First-principles data

* MgCd3Hg2S6 [P3m1], ε = +1.6% along [11-20], all other strain components zero: hybrid DFT (HSE06) lowest ω_opt(Γ) (< 0 if imaginary) 24.11 cm-1
* SrTeSe2 [Pm]: r2SCAN and r2SCAN+rVV10 (remark: signs depend on the cell's orientation) ionic contribution to the clamped EO tensor element r33 49.2 pm/V, ionic contribution to the clamped EO tensor element r23 31.8 pm/V, ionic contribution to the clamped EO tensor element r42 17.9 pm/V, ionic contribution to the clamped EO tensor element r53 -12.2 pm/V, ionic contribution to the clamped EO tensor element r11 -0.08 pm/V, ionic contribution to the clamped EO tensor element r13 -4.18 pm/V
* CdPa4O10 [I4/m]: DFT (r2SCAN) ΔH_f -3.56 eV atom⁻¹
* Ba2NpO2N2 [I4/mmm]: DFT (r2SCAN) hole effective mass in the ab plane 0.31 m0
* platinum manganese (MnPt) [P4/mmm], dilute S solute: DFT (r2SCAN) (remark: it replaces Pt) ΔH_soln (at solute saturation) 2.89 eV, ΔV on adding the solute 4.5 Å³ per solute atom
* ZrCuGa [P63/mmc]: DFT (r2SCAN) magnitude of the Cu quadrupole coupling constant 33.9 MHz, highest zero-field quadrupole resonance frequency of the Cu nuclei 16.9 MHz, EFG V_zz (Ga) 4.41 ×10²¹ V/m², η_Q(Ga) 0.00, magnitude of the Ga quadrupole coupling constant 18.2 MHz, highest zero-field quadrupole resonance frequency of the Ga nuclei 9.12 MHz
* Na4Bi3InS8 [R-3m]: DFT (r2SCAN) EFG V_zz (Bi) 3.27 ×10²¹ V/m², η_Q(Bi) 0.37, magnitude of the Bi quadrupole coupling constant 33.3 MHz, highest zero-field quadrupole resonance frequency of the Bi nuclei 5.49 MHz, EFG V_zz (In) 0.69 ×10²¹ V/m², η_Q(In) 0.00
* Li3Cd4VS8 [P-4]: DFT (r2SCAN) total magnetic moment per atom 0.00 μ_B/atom
* Ge2SeS [Pmc21], holes: r2SCAN + spin-orbit coupling (remark: The undoped crystal's own electrons and holes change the coefficient by 10 μV/K or more up to 10¹⁸ per cm³ at 900 K, and the second set's often at heavier doping and lower temperature too. Those values hang on the gap, and on giving electrons and holes the same relaxation time. r2SCAN usually makes a gap too narrow. HSE06 gives these bands a gap of 1.51 eV) Seebeck coefficient at 300 K and a carrier concentration of 1e+18 cm⁻³ 576 uV/K, Seebeck coefficient at 300 K and a carrier concentration of 1e+19 cm⁻³ 379 uV/K, Seebeck coefficient at 300 K and a carrier concentration of 1e+20 cm⁻³ 193 uV/K, Seebeck coefficient at 300 K and a carrier concentration of 1e+21 cm⁻³ 66 uV/K
* Cd2MnO3 [P63mc]: DFT-LDA (remark: not the ground state; doubtful: it includes the strain energy of another functional's geometry) ΔH_f -1.18 eV atom⁻¹
* Nb3O5 [Cc]: DFT (r2SCAN) ΔH_f -2.55 eV atom⁻¹
* BiIn2Te4 [P4/nnc]: r2SCAN + spin-orbit coupling (remark: The undoped crystal's own electrons and holes change the coefficient by 10 μV/K or more up to 10¹⁸ per cm³ at 900 K, and the second set's often at heavier doping and lower temperature too. Those values hang on the gap, and on giving electrons and holes the same relaxation time. r2SCAN usually makes a gap too narrow. HSE06 gives these bands a gap of 1.17 eV) intrinsic thermopower at 600 K 659 uV/K, intrinsic thermopower at 900 K 446 uV/K
* δ-bismuth triborate, V_Bi center: r2SCAN with HSE06 band edges (remark: further charges may be stable) trap level E_t − E_v (2+/+) 0.63 eV, trap depth E_c − E_t (2+/+) 4.75 eV, trap level E_t − E_v (2-/3-) 2.04 eV, trap depth E_c − E_t (2-/3-) 3.34 eV
* PtAu [R-3m]: DFT (r2SCAN) (remark: metallic, and in good metals electrons carry most of the heat) electronic part of the thermal conductivity at 300 K derived from the electrical resistivity via the W–F law 180 W/m-K, B/G ratio 4.49, P-wave velocity V_P 3.69 km s⁻¹, shear wave velocity 1.53 km s⁻¹, average sound speed v_avg 1.73 km s⁻¹, Debye temperature θ_D 203 K, κ_ph,min 0.58 W/m-K
* Rb4Au2BrCl [P2/m]: r2SCAN+rVV10 computed smallest direct band-gap energy E_g,dir 3.11 eV, computed E_g^SOC 2.99 eV
* YMnCoB2 [I-4m2]: DFT (r2SCAN) total magnetic moment per atom 0.44 μ_B/atom
* RbHgMnBr5 [C2/c]: hybrid DFT (HSE06) computed smallest direct band-gap energy E_g,dir 2.49 eV, computed E_g^SOC 2.46 eV
* Sr2Ni3N2 [Cmce]: DFT (r2SCAN) average atomic basin volume of strontium from Bader analysis 19.4 Å^3, average atomic basin volume of nickel from Bader analysis 19.3 Å^3, average atomic basin volume of nitrogen from Bader analysis 12.3 Å^3
* Nb3VSe10 [P1]: DFT-LDA (remark: doubtful: it includes the strain energy of another functional's geometry) ΔH_f -0.51 eV atom⁻¹
* VGe [P213]: DFT (r2SCAN) ΔH_f -0.26 eV atom⁻¹
* C20H15N3O2 [P-1]: r2SCAN+rVV10 m*_DOS (electrons) 10 m0, effective density of states in the conduction band at 300 K 8.1e+20 per cm³, energy separation between the two lowest conduction bands 0.07 eV, m_h* 3.5 m0, hole DOS mass m_dh 3.4 m0, valence band effective density of states N_v at 300 K 1.6e+20 per cm³
* cubic inverse Heusler Mn2RhSn [F-43m]: DFT (r2SCAN) ΔH_f -0.32 eV atom⁻¹
* Mg3Pd4Zn [I4/mmm]: DFT (r2SCAN) plasma frequency ω_p 7.06 eV, RMS Fermi velocity 9.87 ×10⁵ m/s, electrical resistivity times electron MFP 10.1 ×10⁻¹⁶ Ω m², ħω_p,min 5.54 eV, highest plasma frequency ω_p in any direction 7.71 eV, resistivity scaling figure of merit ρλ for the best axis 8.33 ×10⁻¹⁶ Ω m²
* U2RuC2 [I4/mmm]: DFT (r2SCAN) plasma frequency ω_p 2.95 eV, RMS Fermi velocity 3.58 ×10⁵ m/s, electrical resistivity times electron MFP 22.3 ×10⁻¹⁶ Ω m², ħω_p,min 0.65 eV, highest plasma frequency ω_p in any direction 3.58 eV, resistivity scaling figure of merit ρλ for the best axis 15.2 ×10⁻¹⁶ Ω m²
* film of orthorhombic Y4C5 (010) on cubic Na2O (110): r2SCAN+rVV10 minimum interfacial distance 2.03 angstrom, interface dipole potential step ΔV 1.64 eV
* Rb3TlCr2Br9 [P-3m1]: r2SCAN+U+rVV10 ΔH_f -1.35 eV atom⁻¹
* AgZnAsS4 [I-4]: SevenNet-l3i5 (machine-learned potential) (remark: without LO-TO splitting) highest-frequency Γ mode without LO–TO splitting 363 cm-1
* SrAu4Ga8Si [P4mm]: DFT (r2SCAN) electron occupation of the 3p subshell per silicon atom 3.2, DOS-weighted average of E − E_F over occupied Si 3p states -3.49 eV
* CsGaNpBr6 [P312]: hybrid DFT (HSE06) computed bandgap energy 1.96 eV
* Ta4Co5As5 [I-4], O_As center, on the 2c site with fractional coordinates (0, 0.5, 0.25): hybrid DFT (HSE06) trap level E_t − E_v (+/0) 0.61 eV, trap depth E_c − E_t (+/0) 1.27 eV, trap level E_t − E_v (0/-) 0.83 eV, trap depth E_c − E_t (0/-) 1.06 eV, trap level E_t − E_v (-/2-) 1.66 eV, trap depth E_c − E_t (-/2-) 0.22 eV
* Ti2CSb [P63/mmc]: DFT (r2SCAN) lowest ω_opt(Γ) (< 0 if imaginary) 80.38 cm-1
* α-Al2O3 [R-3c], F on O's site next to a vacancy of Al: PBE0 (remark: the host may rearrange around F_O–v_Al(+2); the host may rearrange around F_O–v_Al(+1)) trap level E_t − E_v (2+/+) 1.09 eV